Calculated properties

| formula | space group | functional | result |
|---|---|---|---|
| Ga3AlPAs2Sb | No. 1 | GFN1-xTB (tight binding) | unit cell volume (8 atoms) 192.7 Å³; volume per atom 24.09 Å³ |
| KNbI3Br3 | R3m | r2SCAN+rVV10 | unit cell volume (hexagonal axes) 961.7 Å³; number of atoms in the cell 24; volume per atom 40.07 Å³ |